Computed values

DFT-r2SCAN predicts that O<sub>4</sub>SeZn in Cmcm, no. 63 has a mean Bader charge (Zn) of 1.47 e, a mean Bader charge (Se) of 2.99 e and a mean Bader charge (O) of -1.12 e.
r²SCAN+rVV10 gives Y5Bi3 in Pnma a mean Bader charge (Y) of 1.20 e and a mean Bader charge (Bi) of -2.00 e.
r²SCAN+U predicts that Ag<sub>2</sub>Br<sub>9</sub>Cs<sub>3</sub>Pu in P-3m1, no. 164 has a mean Bader charge (Cs) of 0.88 e, a mean Bader charge (Ag) of 0.60 e, a mean Bader charge (Pu) of 1.97 e and a mean Bader charge (Br) of -0.64 e.
DFT-r2SCAN predicts that Pd<sub>5</sub>Y<sub>2</sub>Zn<sub>5</sub> in Pmmm, no. 47 has a mean Bader charge (Y) of 1.79 e, a mean Bader charge (Pd) of -0.79 e and a mean Bader charge (Zn) of 0.07 e.
DFT-r2SCAN predicts that Y2Cu2Zn in Immm has a mean Bader charge (Y) of 1.51 e, a mean Bader charge (Cu) of -1.11 e and a mean Bader charge (Zn) of -0.80 e.
DFT-r2SCAN gives CaMgPt<sub>2</sub> in Pmmm, no. 47 a mean Bader charge (Ca) of 1.35 e, a mean Bader charge (Mg) of 1.63 e and a mean Bader charge (Pt) of -1.49 e.
DFT-r2SCAN gives Ga<sub>3</sub>OsSc<sub>4</sub> in P4/mmm, no. 123 a mean Bader charge (Sc) of 1.45 e, a mean Bader charge (Os) of -1.92 e and a mean Bader charge (Ga) of -1.29 e.
r²SCAN+rVV10 predicts that F<sub>9</sub>KTe<sub>2</sub> in P-1, no. 2 has a mean Bader charge (K) of 0.92 e, a mean Bader charge (Te) of 2.79 e and a mean Bader charge (F) of -0.72 e.
r²SCAN+rVV10 gives C30H30N6O4 in P-1 a mean Bader charge (C) of 0.29 e, a mean Bader charge (H) of 0.12 e, a mean Bader charge (O) of -1.15 e and a mean Bader charge (N) of -1.27 e.
DFT-r2SCAN gives AgNi<sub>2</sub>Sr<sub>6</sub> in Immm, no. 71 a mean Bader charge (Sr) of 1.01 e, a mean Bader charge (Ni) of -1.72 e and a mean Bader charge (Ag) of -2.04 e.
r²SCAN+rVV10 predicts that C6H6CdCl2N4 in P21/c has a mean Bader charge (Cd) of 1.25 e, a mean Bader charge (C) of 0.65 e, a mean Bader charge (N) of -1.31 e, a mean Bader charge (H) of 0.25 e and a mean Bader charge (Cl) of -0.69 e.
r²SCAN+rVV10 gives Cd3Ge5Cl16 in Cm a mean Bader charge (Cd) of 1.22 e, a mean Bader charge (Ge) of 1.18 e and a mean Bader charge (Cl) of -0.60 e.
DFT-r2SCAN predicts that SrAuSn in P-6m2 has a mean Bader charge (Sr) of 1.42 e, a mean Bader charge (Au) of -1.08 e and a mean Bader charge (Sn) of -0.33 e.
DFT-r2SCAN gives Na<sub>2</sub>S<sub>2</sub>Zn in Ibam, no. 72 a mean Bader charge (Na) of 0.86 e, a mean Bader charge (Zn) of 0.87 e and a mean Bader charge (S) of -1.29 e.
r²SCAN+rVV10 predicts that C<sub>12</sub>H<sub>10</sub>N<sub>4</sub>O<sub>6</sub> in C2/c, no. 15 has a mean Bader charge (C) of 0.21 e, a mean Bader charge (H) of 0.10 e, a mean Bader charge (O) of -0.52 e and a mean Bader charge (N) of -0.11 e.
DFT-r2SCAN predicts that Al<sub>8</sub>Pd<sub>3</sub>Y<sub>3</sub> in Immm, no. 71 has a mean Bader charge (Y) of 1.61 e, a mean Bader charge (Pd) of -2.30 e and a mean Bader charge (Al) of 0.26 e.